## AuInS (P21/c), holes
HSE06 with spin–orbit coupling results
Seebeck coefficient S at T = 300 K and doping concentration 1e+18 cm⁻³: 502 μV/K
Seebeck coefficient S at T = 300 K and doping concentration 1e+19 cm⁻³: 308 μV/K
Seebeck coefficient S at T = 300 K and doping concentration 1e+20 cm⁻³: 150 μV/K
Seebeck coefficient S at T = 300 K and doping concentration 1e+21 cm⁻³: 58 μV/K

## bismuth tin telluride (Bi$_{4}$SnTe$_{7}$) (P$\bar{3}$m1), holes
HSE06 with spin–orbit coupling results
Seebeck coefficient S at T = 300 K and doping concentration 1e+18 cm⁻³: 111 μV/K
Seebeck coefficient S at T = 300 K and doping concentration 1e+19 cm⁻³: 229 μV/K
Seebeck coefficient S at T = 300 K and doping concentration 1e+20 cm⁻³: 106 μV/K